Computed values

## BaCO$_3$ (space group R32)
PBEsol results
volume of the conventional unit cell (hexagonal axes, 15 atoms): 252.2 Å³